DFT results

Calculations on YNiSb$_2$ (P4/nmm, tetragonal) with r2SCAN+U yield a total magnetic moment of 0.00 μB/formula unit. With GGA-PBE, we obtain for Ag$_4$GeS$_4$ (P-42$_1$c, tetragonal) a total magnetic moment of 0.00 μB/formula unit. Calculations on YScMg14 (Cm) with r²SCAN yield a total magnetic moment of 0.00 μB/formula unit. With r2SCAN+rVV10, we obtain for CuNbO$_3$ (C2/m, monoclinic) a total magnetic moment of 0.00 μB/formula unit.